| compound | space group | case | functional | anisotropic Eliashberg T_c (r2SCAN, with any spin-orbit correction) [K] |
|---|---|---|---|---|
| cubic Ru2BeSi | No. 225 | spin-orbit: if heavy | anisotropic Eliashberg theory in r2SCAN | 1.2 |
| YB12 | Fm-3m | - | anisotropic Eliashberg theory in r2SCAN | 0.0 |